DFT results

Cs2Zn2BiP (space group P-6m2)
functional: PBEsol
formation energy per atom: -0.25 eV per atom

K2PbSnGeS4 (space group Cm)
functional: PET-MAD-S 1.6 (machine-learned potential)
lowest ω_opt(Γ) (< 0 if imaginary): 32.28 cm-1

HoSeBr (space group Pmmn), point defect Va_{Br}
functional: a hydrogen-like model (on r2SCAN+rVV10's band mass)
remark: a hydrogen-like estimate; 4f levels left out
EC − ED (DD-RSH-CAM): 0.08 eV
min(ET − EV, EC − ET) for the deepest defect level in DD-RSH-CAM: 0.08 eV

VIr3 (space group Pm-3m)
functional: MACE-MPA-0 (machine-learned potential)
lowest ω_opt(Γ) (< 0 if imaginary): 112.1 cm-1

SrPdGe2 (space group Cmcm)
functional: r2SCAN
hyperbolic bandwidth: 0.00 eV
average interband ε₂ between 800 and 2500 nm: 23

Si4C (space group Imm2), point defect Bi_{Si} (site 2 of 5), substituted fraction x = 1/40
functional: r2SCAN
cell parameter a: 3.544 Å
length of lattice vector b: 17.77 Å
c: 5.056 Å
⟨dNN⟩ (dopant site, 2-fold coordination): 2.275 Å
change in average atomic volume: 2.112 %

Be2Zn2Se3S (space group Cm)
functional: r2SCAN
hole effective mass mh* harmonically averaged over directions: 0.399 m₀
maximum phonon frequency at Γ (simulation cell): 525.5 cm-1
enthalpy of mixing ΔH_mix from the Cm end members BeZnSe2 and BeZnS2: 13.58 meV atom⁻¹

CoGa2Se4 (space group I-4), temperature: 600 K
functional: r2SCAN
size of cubic forces relative to harmonic forces in per cent for classical thermal motion: 26
percent 4-phonon contribution to τ⁻¹ of heat-carrying phonons: 13
tunnelling contribution as a percentage of thermal conductivity: 2

K6InTe4Cl (space group P63mc), Sb substituting for Te (4-fold site), 1 in 8
functional: LDA
remark: doubtful: it includes the strain energy of another functional's geometry
substitution energy E_sub: 2.13 eV

C14H16O5 (space group P-1)
functional: r2SCAN+rVV10
carbon 2p occupation number per atom: 2.7
DOS-weighted average of E − E_VBM over occupied C 2p states: -4.57 eV
hydrogen 1s occupation number per atom: 0.6
DOS-weighted average of E − E_VBM over occupied H 1s states: -5.04 eV
oxygen 2p occupation number per atom: 4.5
DOS-weighted average of E − E_VBM over occupied O 2p states: -3.55 eV

Sr2MgMoN4 (space group Pmmn)
functional: r2SCAN
remark: elastically unstable
C11: 184 GPa
C12: 43.9 GPa
C13: 46.4 GPa
C22: 167 GPa
C23: 75.8 GPa
C33: 186 GPa

CuPSe (space group Pmn2_1)
functional: HSE06
N(E) within ~0.2 eV of EF: 0.282 states/eV per atom

Sc6Ag2CO (space group Fm-3m)
functional: r2SCAN
wavelength at the reflectance minimum: 620 nm
reflectivity at the dip: 41 %

HfNAt (space group Pmmn)
functional: rVV10
volume: 25.4 Å^3/atom

Pd5Zn2 (space group C2/c)
functional: r2SCAN
CIE 1976 lightness: 82
CIELAB red-green coordinate a*: 0.00
CIE 1976 b* coordinate: 4
C*ab: 4

Ca2LaAu3 (space group P4/mmm)
functional: r2SCAN
CIE 1976 lightness: 82
CIELAB red-green coordinate a*: -1
CIE 1976 b* coordinate: 33
C*ab: 33